Simulation summary

[MACE-MPA-0 (machine-learned potential)] triclinic BGaIn2NP3 (P1): Voigt–Reuss–Hill shear modulus = 25.80 GPa, E_VRH = 68.76 GPa, ω_max(Γ) of the simulation cell = 611.6 1/cm, energy relative to the composition-weighted average of Ga3BNP3 and In3BNP3 in their Cm forms = 11.57 meV per atom, Poisson's ratio (Hill) = 0.333, v_L (polycrystal) = 4.615 km/s
[r2SCAN+rVV10 and r2SCAN] orthorhombic CdSeTe4Zn4 (Imm2): conduction-band Fröhlich electron–phonon coupling constant = 0.273, polaron binding energy E_pol (electron) = 6.9 meV, electron effective mass including polaronic renormalisation = 0.12 m_e, Frohlich coupling strength for holes = 0.543, E_bind of the hole polaron = 14 meV, effective longitudinal optical phonon frequency = 25 meV
[r2SCAN meta-GGA] rhombohedral N3Na (R-3m): cell volume per atom = 14 Å3/atom
[DFT (PBEsol)] NaScTe2 (P-3m1): hole effective mass (harmonic mean over directions) = 0.250 m_e, Voigt–Reuss–Hill shear modulus = 21.22 GPa, E_VRH = 53.06 GPa, elastic stiffness c11 = 68.87 GPa, elastic stiffness c12 = 24.74 GPa
[r2SCAN+D4] monoclinic Cd2Cl3Te (P21/c): mass density = 4.46 g/cc, energy relative to competing phases = 62 meV per atom
[HSE06 hybrid DFT] tetragonal La2PSe (P4/mmm): density of states N(E) averaged over approximately E_F ± 0.2 eV = 0.288 states/eV per atom, Fermi-surface average of v_F = 8.497 10⁵ m/s
[r2SCAN+U] orthorhombic Fe2K3O4 (Fdd2): vibrational contribution to the free energy at 50 K = 47 meV per atom, vibrational contribution to the free energy at 100 K = 45 meV per atom, vibrational contribution to the free energy at 200 K = 31 meV per atom, vibrational contribution to the free energy at 298 K = 8 meV per atom, vibrational contribution to the free energy at 600 K = -102 meV per atom, vibrational contribution to the free energy at 1000 K = -306 meV per atom
[r2SCAN shifted to the HSE06 gap] monoclinic La3O12Sc4Y (Pm): E_onset (direct absorption, α = 1/μm) = 6.05 eV, calculated E_onset − E_g = 0.13 eV, E_onset (direct absorption, α = 10/μm) = 6.36 eV, absorption coefficient at 589 nm from direct transitions = 0.00 per μm, limiting efficiency of a 0.5-micrometre-thick solar cell based on the direct absorption spectrum = 0.0 %
[r2SCAN meta-GGA] tetragonal Cr4GaS8Zn (I-4m2), neutral zinc antisite on the sulfur site (next to 3 Cr and 1 Zn), 28-atom cell, from the pure elements: formation enthalpy = 3.6 eV
[r2SCAN+rVV10] monoclinic Br6Cs2K3Rb (C2/m): E_hull = 25 meV per atom, E_coh = 3.15 eV atom⁻¹, mass density = 3.31 g/cc
[r2SCAN meta-GGA] orthorhombic La2PtY (Pnma): magnetization = 0.037 T, spin polarisation P(E_F) = 9 %
[r2SCAN+rVV10 with dielectric-dependent hybrid r2SCAN band edges] film of InGaP2(112) [zincblende (110)] on AlInAs2(100) [zincblende (110)], fit 4 (remark: not checked against measurements): ΔE_v (InGaP2 relative to AlInAs2) = -0.23 eV, ΔE_c (InGaP2 relative to AlInAs2) = 0.08 eV
[r2SCAN+U] kagome-staircase Mn3O8V2, at 600 K: heat-carrier mean free path (median) = 15 nm, median phonon group velocity (heat-carrying modes) = 3.1 km/s, median lifetime of heat-carrying phonons = 4.3 ps
[r2SCAN+rVV10] Fe(100) on top of CoAsS(010) (remark: this method failed a lab check: work of separation): work of separation per unit area = 2.36 J/m^2
[SevenNet-l3i5 (machine-learned potential)] cubic Cl6NbRb2 (Fm-3m), vanadium replacing niobium, 1 in 4: ΔE_sub = 0.0 eV
[r2SCAN meta-GGA] orthorhombic Al3NiZr (Pnma): reflectance at a wavelength of 450 nm = 51 %, reflectance at a wavelength of 550 nm = 50 %, reflectance at a wavelength of 633 nm = 52 %, reflectance at a wavelength of 650 nm = 52 %